Computed values

r2SCAN+rVV10 run on In2Ga2P3Sb (space group P3m1) finished: volume of the unit cell (8 atoms) = 198.2 Å³
r2SCAN+SOC run on Pt5ZnSi (space group P4/mmm, No. 123) finished: unit-cell volume (Z = 1) = 105.8 Å³, volume per atom = 15.12 Å³
EAM (force field) run on CoAg2Cu (space group Ama2) finished: volume of the conventional unit cell = 233.3 Å³, number of atoms in the cell = 16
r2SCAN0 run on neodymium hexaboride (NdB6) (space group Pm-3m, No. 221) finished: unit cell volume = 69.79 Å³, number of formula units Z = 1